At the r²SCAN+SOC level, Hf4RhAu (#123) shows a unit-cell volume of 116.4 Å³, a number of formula units Z of 1 and a volume per atom of 19.40 Å³. At the r2SCAN level, ScNiRuP2 (#119) shows a cell volume V (Z = 2) of 137.2 Å³ and a volume per atom of 13.72 Å³. According to PBE, HfZrSi4 (#38) has a unit cell volume of 199.2 Å³ and a number of atoms in the cell of 12. At the MACE-MPA-0 (machine-learned potential) level, YRh (#11) shows a unit cell volume (4 atoms) of 86.69 Å³. According to MACE-MPA-0 (machine-learned potential), In2ZnSnO4 (P-3m1) (remark: doubtful: it relaxed to a cell whose proportions differ from the given one's by over 8%) has a unit cell volume of 146.2 Å³ and a number of atoms in the cell of 8. According to r2SCAN, Ca2Zn7Al (#115) has a volume of the unit cell of 186.3 Å³ and a number of formula units Z of 1. At the r2SCAN level, InAl4PSb4 (#82) shows a volume of the unit cell of 565.9 Å³ and a number of formula units Z of 2. According to PET-OMat-S (machine-learned potential), rock salt CaTe has a cell volume V (8 atoms) of 262.1 Å³.